Simulation summary

Calculations on a neutral B vacancy in TaB (Cmcm) (B-rich) with r2SCAN yield an energy of formation with atoms fixed at their unrelaxed positions of 2.82 eV and a change in total magnetic moment of 0.0 μ_B.